Calculated properties

rock-salt barium selenide, on the r2SCAN+rVV10 structure
functional: HISS
calculated band gap: 3.10 eV
expt.: band gap 3.42 eV (NaCl type, single crystal, 2 K, indirect, X conduction band to Γ valence band)

Cs2PdCrS4 in Fddd, No. 70
functional: r2SCAN+rVV10
energy above hull: 111 meV/atom
cohesive energy: 3.73 eV/atom
density: 4.10 g/cm³

beryllium sulfide in R3m, No. 160
functional: r2SCAN
electron polaron mass: 0.74 m_e

LaMg5Pd2 in Immm, No. 71
functional: r2SCAN
width of hyperbolic range: 0.00 eV
mean interband ε2 from 800 to 2500 nm: 44

magnesium indium selenide in I-4, No. 82
functional: r2SCAN
lowest optical phonon at the zone centre (negative if imaginary): 67.05 cm⁻¹
mean lattice thermal conductivity at 300 K: 4.665 W/(m K)
lattice thermal conductivity across the c axis at 300 K: 4.051 W/(m K)
lattice thermal conductivity along the c axis at 300 K: 5.894 W/(m K)
mean lattice thermal conductivity at 300 K with a single isotope of each element: 4.737 W/(m K)

Rh4CuGa3 in Pmmm, No. 47
functional: r2SCAN
energy of formation: -0.60 eV per atom

La2MgRh3Ge4 in P-4m2
functional: r2SCAN
unscreened plasma energy of free electrons: 3.86 eV
least unscreened plasma energy over polarisations: 2.28 eV
lowest plasmon: 14.92 eV
plasmonic quality −ε1/ε2 at 633 nm: 0.31
sunlight absorbed by an opaque piece: 42 %
daylight through a 10 nm film: 39 %

Ca3Ag4Si4 in Immm, No. 71
functional: r2SCAN
unscreened plasma energy of free electrons: 4.38 eV
least unscreened plasma energy over polarisations: 4.19 eV
lowest plasmon: 12.78 eV
plasmonic quality −ε1/ε2 at 633 nm: 0.19
sunlight absorbed by an opaque piece: 45 %
daylight through a 10 nm film: 46 %

Ca2Al2Sn2O9 in Pbcn, No. 60, antisite Al on the Sn sublattice (Al(Sn))
functional: HSE06
remark: further charges may be stable
transition level above valence band (+2/+1): 0.39 eV
transition level below conduction band (+2/+1): 4.45 eV
transition level above valence band (+1/-1): 1.25 eV
transition level below conduction band (+1/-1): 3.58 eV

Pd3AgB in Amm2, No. 38
functional: r2SCAN
energy of formation: -0.16 eV per atom

Pt2CoIn in P4/mmm, No. 123
functional: r2SCAN
volume: 15.5 Å³ per atom

Ra2ScReO6 in Fm-3m
functional: r2SCAN
states at the Fermi level per eV per atom of its element (Ra 6d): 0.060
states at the Fermi level per eV per atom of its element (Sc 3d): 0.11
states at the Fermi level per eV per atom of its element (Re 5d): 2.29
states at the Fermi level per eV per atom of its element (O 2p): 0.25

Sr2Pd6BAs in R-3m, No. 166
functional: r2SCAN
elastic constant (C11): 144 GPa
elastic constant (C12): 73.2 GPa
elastic constant (C13): 92.3 GPa
elastic constant (C33): 144 GPa
elastic constant (C44): 41.0 GPa
elastic constant (C14): -13.0 GPa

CaMg3Al8 in P3m1, No. 156
functional: LDA
density of states within about 0.4 eV of the Fermi level: 0.427 states/eV per atom

Ag3PSe4 in Pmn21, electrons
functional: r2SCAN+SOC
remark: The undoped crystal's own electrons and holes change the coefficient by 10 μV/K or more up to 10¹⁸ per cm³ at 900 K, and the second set's often at heavier doping and lower temperature too. Those values hang on the gap, and on giving electrons and holes the same relaxation time. r2SCAN usually makes a gap too narrow. HSE06 gives these bands a gap of 1.40 eV
highest power factor over relaxation time (with a coefficient of at least 100 microvolt per K, 300 K): 1.7 ×10¹⁰ W/(m K² s)
highest power factor over relaxation time (with a coefficient of at least 100 microvolt per K, 600 K): 4.8 ×10¹⁰ W/(m K² s)
highest power factor over relaxation time (with a coefficient of at least 100 microvolt per K, 900 K): 18 ×10¹⁰ W/(m K² s)

ScPd2Zn3 in P6/mmm, (11-20) surface, ending in ScPd2Zn over 2 Zn
functional: r2SCAN
work function: 3.81 eV